Y4GeSiS2 in I-4m2 by r²SCAN => band centre from the Fermi level (filled shells, Si 3p) -1.39 eV, electrons per atom (filled shells, S 3p) 4.7, band centre from the Fermi level (filled shells, S 3p) -4.30 eV
La6Bi3Sb2Se in C2/m by r2SCAN+rVV10 => band centre from the Fermi level (filled shells, Bi 6p) -2.08 eV, electrons per atom (filled shells, Sb 5s) 1.5, band centre from the Fermi level (filled shells, Sb 5s) -9.05 eV, electrons per atom (filled shells, Sb 5p) 3.7, band centre from the Fermi level (filled shells, Sb 5p) -2.26 eV, electrons per atom (filled shells, Se 4p) 4.6
Y₅GaS₄ in I4/m by r²SCAN => band centre from the Fermi level (filled shells, S 3p) -5.22 eV
CaPb2As2 in R-3m by r2SCAN+rVV10 => band centre from the Fermi level (filled shells, As 4p) -2.95 eV
La6Sb5Te in C2/m by r2SCAN+rVV10 => band centre from the Fermi level (filled shells, Sb 5p) -2.17 eV, electrons per atom (filled shells, Te 5s) 1.6, band centre from the Fermi level (filled shells, Te 5s) -11.82 eV, electrons per atom (filled shells, Te 5p) 4.5, band centre from the Fermi level (filled shells, Te 5p) -3.58 eV
CaYbC₂Br in P1̄ by r²SCAN => band centre from the Fermi level (filled shells, Br 4p) -6.00 eV
Y₆Ge₃TeS₂ in C2/m by r2SCAN+rVV10 => band centre from the Fermi level (filled shells, Te 5s) -12.11 eV, electrons per atom (filled shells, Te 5p) 4.5, band centre from the Fermi level (filled shells, Te 5p) -3.75 eV, electrons per atom (filled shells, S 3p) 4.8, band centre from the Fermi level (filled shells, S 3p) -4.26 eV
La₄CAs in C2/c by r²SCAN => band centre from the Fermi level (filled shells, As 4s) -10.57 eV, electrons per atom (filled shells, As 4p) 3.8, band centre from the Fermi level (filled shells, As 4p) -2.71 eV
Y6P2Te3S in C2/m by r2SCAN+rVV10 => band centre from the Fermi level (filled shells, Te 5p) -3.99 eV, electrons per atom (filled shells, S 3p) 4.6, band centre from the Fermi level (filled shells, S 3p) -5.47 eV
LaScW₂C₃ in Cm by r²SCAN => band centre from the Fermi level (filled shells, W 5d) -3.31 eV, electrons per atom (filled shells, C 2p) 3.3, band centre from the Fermi level (filled shells, C 2p) -3.71 eV
HgSnSe in Cmcm by r2SCAN+rVV10 => band centre from the Fermi level (filled shells, Se 4p) -3.15 eV
AgSb2TeS3 in R-3m by r2SCAN+rVV10 => band centre from the Fermi level (filled shells, Te 5s) -11.13 eV, electrons per atom (filled shells, Te 5p) 4.3, band centre from the Fermi level (filled shells, Te 5p) -2.53 eV, electrons per atom (filled shells, S 3p) 4.7, band centre from the Fermi level (filled shells, S 3p) -3.30 eV